{"formula": "MgZn3Se4", "sg": "P-43m", "xc": "a calculation of effective masses (r2SCAN on HSE06's structure, without spin-orbit coupling)", "separation ΔE between the top valence band and the next lower band at the hole band edge [eV]": 0.00}